DFT results

PInO₃ (space group Cmc2₁) | r2SCAN | unit cell volume (Z = 4): 268.2 Å³
Ba3MnHf2O9 (space group P-3m1) | r2SCAN+U | unit cell volume (15 atoms): 203.4 Å³ | volume per atom: 13.56 Å³
MoPdRh₇ (space group Imm2) | r2SCAN | unit cell volume (18 atoms): 251.9 Å³
Ag₂ZrCl₆ (space group R-3) | PET-MAD-S 1.6+D3(BJ) (machine-learned potential) | unit cell volume (hexagonal axes, Z = 3): 659.5 Å³
CaZrNb₂B₈ (space group Immm) | PET-OMat-S (machine-learned potential) | unit cell volume: 241.4 Å³ | number of atoms in the cell: 24
Bi₃As₅Te₆ (space group Pm) | r2SCAN | unit cell volume (Z = 1): 426.1 Å³
Ra₂TiTcO₆ (space group Fm-3m) | r2SCAN+U | unit cell volume: 539.2 Å³ | number of atoms in the cell: 40
B2 YRh | LDA | unit cell volume (2 atoms): 37.74 Å³ | volume per atom: 18.87 Å³
CaIn₂BiP (space group P6₃mc) | PBE | unit cell volume (Z = 2): 301.5 Å³
LaSc₆GaN₈ (space group C2/m) | r2SCAN | unit cell volume: 391.9 Å³ | number of formula units Z: 2 | volume per atom: 12.25 Å³
MgCd2Zn5S8 (space group P3m1) | PBE | unit cell volume: 350.3 Å³ | number of formula units Z: 1
ScTi₃S₄ (space group P-6m2) | r2SCAN | unit cell volume: 125.0 Å³ | number of atoms in the cell: 8
double perovskite strontium aluminum tantalate | SevenNet-l3i5 (machine-learned potential) | unit cell volume: 486.1 Å³ | number of formula units Z: 4 | volume per atom: 12.15 Å³
Heusler TaCo₂Al | EAM (force field) | unit cell volume: 219.5 Å³ | number of formula units Z: 4
Cu7Ge (space group Fm-3m) | HSE12s | unit cell volume (32 atoms): 397.7 Å³ | volume per atom: 12.43 Å³
WVO4 (space group Pbcn) | PBEsol (remark: not the ground state; doubtful) | unit cell volume: 245.9 Å³ | number of atoms in the cell: 24
BaAgTeF (space group P4/nmm) | r2SCAN+rVV10 | unit cell volume (8 atoms): 195.8 Å³
C₆H₁₂ClNO₂ (space group P2₁) | r2SCAN+rVV10 | unit cell volume (Z = 2): 381.0 Å³
TaWGe2 (space group P4/mmm) | MACE-MPA-0 (machine-learned potential) | unit cell volume (Z = 1): 68.46 Å³ | volume per atom: 17.11 Å³
Al₂STe₂ (space group Imm2) | HSE06 | unit cell volume (Z = 2): 296.9 Å³
Nb4VB6 (space group Cmmm) | PET-MAD-S 1.6 (machine-learned potential) | unit cell volume (22 atoms): 231.1 Å³
Sr₂CoTeSe₅ (space group P2₁) | r2SCAN | unit cell volume: 2029 Å³ | number of atoms in the cell: 72 | volume per atom: 28.18 Å³
Ti₄FeCo₃ (space group P4/mmm) | PBEsol | unit cell volume (8 atoms): 100.5 Å³ | volume per atom: 12.57 Å³
TaNbRu4Co2 (space group Pmm2) | r2SCAN | unit cell volume (8 atoms): 109.3 Å³
In₃GaP₄ (space group Amm2) | r2SCAN+D3(BJ)-ATM | unit cell volume: 385.2 Å³ | number of formula units Z: 2 | volume per atom: 24.08 Å³
NaLuMn₆O₈ (space group R3) | PBE+U | unit cell volume (hexagonal axes): 584.6 Å³ | number of formula units Z: 3
Rb₂InBiBr₆ (space group R3) | LDA | unit cell volume (hexagonal axes): 1102 Å³ | number of atoms in the cell: 30 | volume per atom: 36.73 Å³
In₂AlGaTe₄ (space group Cm) | PBEsol | unit cell volume: 469.2 Å³ | number of formula units Z: 2 | volume per atom: 29.32 Å³
Sr₄Bi₂O (space group I4/mmm) | PBE | unit cell volume: 450.2 Å³ | number of formula units Z: 2
Rh₂PdAl (space group I4/mmm) | PET-MAD-S 1.6 (machine-learned potential) | unit cell volume (Z = 2): 111.8 Å³
Sc₅Ni₂Ru (space group I4/mcm) | r2SCAN | unit cell volume: 589.8 Å³ | number of atoms in the cell: 32
In₃BN₂P₂ (space group P3m1) | vdW-DF-cx | unit cell volume (Z = 1): 138.5 Å³ | volume per atom: 17.31 Å³